Simulation summary

1. Li2Rh2Zn2B in I4/mmm: DFT (r2SCAN) cell volume V 220.2 Å³, number of atoms in the cell 14, volume per atom 15.73 Å³
2. ZnSr<sub>2</sub>O<sub>3</sub> in Pnma: DFT (r2SCAN) cell volume V (24 atoms) 350.4 Å³